Ba5Sr5Mg2 [C2/m] | DFT-r2SCAN | electrons per atom (filled shells, Ba 5p): 6.0 | band centre from the Fermi level (filled shells, Ba 5p): -14.65 eV
Mg7Si2O14H6 [P63, No. 173] | DFT-r2SCAN | electrons per atom (filled shells, H 1s): 0.3 | band centre from the valence band top (filled shells, H 1s): -5.29 eV | electrons per atom (filled shells, Si 3p): 0.9 | band centre from the valence band top (filled shells, Si 3p): -3.58 eV | electrons per atom (filled shells, O 2p): 5.3 | band centre from the valence band top (filled shells, O 2p): -2.23 eV
ScLa6Ge2S14 [P3, No. 143] | DFT-r2SCAN | electrons per atom (filled shells, Ge 4p): 2.1 | electrons per atom (filled shells, S 3p): 4.6 | band centre from the Fermi level (filled shells, S 3p): -4.25 eV
Sc2RuGa3 [P63/mmc] | DFT-r2SCAN | electrons per atom (filled shells, Sc 3d): 1.8 | band centre from the Fermi level (filled shells, Sc 3d): -1.81 eV | electrons per atom (filled shells, Ru 4d): 7.4 | band centre from the Fermi level (filled shells, Ru 4d): -2.18 eV | electrons per atom (filled shells, Ga 4s): 1.0 | band centre from the Fermi level (filled shells, Ga 4s): -7.04 eV
GaScBa2Se5 [Cmc21, No. 36] | r2SCAN+rVV10 | electrons per atom (filled shells, Se 4p): 5.0 | band centre from the valence band top (filled shells, Se 4p): -1.73 eV
CaZr(SO4)3 [R3c] | DFT-r2SCAN | electrons per atom (filled shells, Zr 4d): 1.7 | band centre from the valence band top (filled shells, Zr 4d): -4.46 eV | electrons per atom (filled shells, S 3p): 1.2 | band centre from the valence band top (filled shells, S 3p): -6.06 eV | electrons per atom (filled shells, O 2p): 4.9 | band centre from the valence band top (filled shells, O 2p): -2.81 eV
BiScSe3 [R3m] | r2SCAN+rVV10 | electrons per atom (filled shells, Sc 3d): 1.6 | electrons per atom (filled shells, Bi 6s): 2.0 | band centre from the valence band top (filled shells, Bi 6s): -10.71 eV | electrons per atom (filled shells, Bi 6p): 2.3 | electrons per atom (filled shells, Se 4p): 4.6 | band centre from the valence band top (filled shells, Se 4p): -2.53 eV
Ga2Co4FeV [R-3m, No. 166] | DFT-r2SCAN | electrons per atom (filled shells, V 3d): 3.9 | band centre from the Fermi level (filled shells, V 3d): -2.66 eV | electrons per atom (filled shells, Fe 3d): 6.6 | band centre from the Fermi level (filled shells, Fe 3d): -3.51 eV | electrons per atom (filled shells, Co 3d): 7.9 | band centre from the Fermi level (filled shells, Co 3d): -2.52 eV
Fe3Zn4 [P63/m] | DFT-r2SCAN | electrons per atom (filled shells, Fe 3d): 6.9 | band centre from the Fermi level (filled shells, Fe 3d): -2.70 eV | electrons per atom (filled shells, Zn 3d): 10 | band centre from the Fermi level (filled shells, Zn 3d): -7.75 eV
Al3GaMn4 [Pmmm, No. 47] | DFT-r2SCAN | electrons per atom (filled shells, Mn 3d): 5.8 | band centre from the Fermi level (filled shells, Mn 3d): -2.42 eV | electrons per atom (filled shells, Ga 4s): 1.1 | band centre from the Fermi level (filled shells, Ga 4s): -7.30 eV | electrons per atom (filled shells, Ga 4p): 2.6 | band centre from the Fermi level (filled shells, Ga 4p): -3.72 eV
SnInRbBr6 [P312, No. 149] | r2SCAN+rVV10 | electrons per atom (filled shells, Rb 4p): 6.0 | band centre from the valence band top (filled shells, Rb 4p): -9.98 eV | electrons per atom (filled shells, In 5s): 0.9 | band centre from the valence band top (filled shells, In 5s): -6.38 eV | electrons per atom (filled shells, In 5p): 1.5 | electrons per atom (filled shells, Sn 5s): 2.0
TaHf5N6 [C2/m, No. 12] | DFT-r2SCAN | electrons per atom (filled shells, Hf 5d): 2.4 | band centre from the Fermi level (filled shells, Hf 5d): -5.02 eV | electrons per atom (filled shells, Ta 5d): 3.5 | band centre from the Fermi level (filled shells, Ta 5d): -3.86 eV | electrons per atom (filled shells, N 2p): 4.1 | band centre from the Fermi level (filled shells, N 2p): -6.13 eV